First-principles data

rMS-RPBEl gives tetragonal AgCuMnS4Sb in I-4, tetragonal a unit cell volume (Z = 2) of 363.9 Å³.
HSE06 predicts that trigonal HgS3Zn2 in P3m1, trigonal has a unit cell volume of 131.1 Å³, a number of formula units Z of 1 and a volume per atom of 21.84 Å³.